Simulation summary

At the PBEsol level, a neutral Si vacancy (site 3 of 3) in a sheet of SiAs (36-atom cell) shows an ionization potential (IP) of 4.95 eV.

At the HSE06 level, a (001)-oriented K2HgCl4·H2O surface (space group Pbam) (K2Cl2-terminated, with 2 H beneath, from the bulk band edges) shows a surface ionization potential (IP) of 6.42 eV.

According to r2SCAN, a (100)-oriented PrMoO4Br surface (space group P-1) (O-terminated, with O and Br beneath, from the bulk band edges) (remark: 4f levels left out) has a surface ionization potential (IP) of 7.49 eV.

According to PBEsol, a (131)-oriented Ba5SrO6 surface (space group C2/m) has a surface ionization potential (IP) of 3.14 eV.

At the r2SCAN level, a (110)-oriented Cd2BeO3 surface (space group Cmc21) (O-terminated, with Cd beneath, from the bulk band edges) shows a surface ionization potential (IP) of 5.58 eV.

At the r2SCAN+rVV10 level, the (0001) surface of Sr2In2SeS4 (space group P-3m1) shows a surface ionization potential (IP) of 5.63 eV.

At the LDA level, a (010)-oriented Cu2HgSiSeTe3 surface (space group Cm) (film thickness 8.5 Å) (remark: doubtful: the cells may differ in a second way, such as a distortion that only some of them made, so their differences needn't come from the stated change) shows a surface ionization potential (IP) of 5.35 eV.

According to r2SCAN, a (120)-oriented Ba4Ti3O10 surface (space group Fmm2) (terminated by a half-occupied layer of O, with BaO, Ti, a half-occupied layer of O, BaO, 2 O, Ti, a half-occupied layer of O and BaO beneath, from the bulk band edges) has a surface ionization potential (IP) of 5.25 eV.

According to r2SCAN, a (001)-oriented Sr2RhF7 surface (space group P21/c) (Sr-terminated, with F, F and F beneath, from the bulk band edges) has a surface ionization potential (IP) of 5.33 eV.

According to r2SCAN+U, a (10-10)-oriented 2H delafossite CuCrO2 surface has a surface ionization potential (IP) of 5.22 eV.

At the HSE06 level, a (100)-oriented In2GeSe4 surface (space group C2/m) (terminated by a half-occupied layer of Ge, with Se beneath, from the bulk band edges) shows a surface ionization potential (IP) of 4.99 eV.

According to r2SCAN, the (100) surface of MgGa2V3O8 (space group C2/m) (ending in Ga over MgVO4, from the bulk band edges) has a surface ionization potential (IP) of 4.27 eV.